First-principles data

According to AM05, CaAg2In (Fm-3m) has a volume of the conventional unit cell of 335.4 Å³, a number of atoms in the cell of 16 and a volume per atom of 20.96 Å³. According to DFT (PBEsol), cubic CoTiAl (No. 216) has a unit-cell volume of 192.8 Å³ and a number of formula units Z of 4. At the DFT (PBEsol) level, ilmenite-type CoVO3 (No. 148) (remark: doubtful) shows a unit cell volume (hexagonal axes) of 280.2 Å³ and a number of atoms in the cell of 30. According to DFT (r2SCAN), Cs2YAgF6 (Fm-3m) has a unit cell volume of 784.1 Å³, a number of atoms in the cell of 40 and a volume per atom of 19.60 Å³. At the DFT (PBEsol) level, hexagonal YCo5 (No. 191) shows a volume of the unit cell of 78.96 Å³ and a number of formula units Z of 1. According to DFT (PBEsol), monoclinic Cu2Al2Te3Se (No. 5) has a volume of the unit cell of 405.6 Å³ and a number of formula units Z of 2. At the DFT (r2SCAN) level, orthorhombic Cr2VO5 (No. 63) shows a cell volume of 345.9 Å³ and a number of atoms in the cell of 32. According to r²SCAN+U+rVV10, cubic Rb2CaMnCl6 (No. 225) has a unit-cell volume (Z = 4) of 1109 Å³.